formula, space group, functional, total spin moment [μB/formula unit]
Ni7GeO16, "P-3m1, trigonal", r²SCAN+U+rVV10, 0.00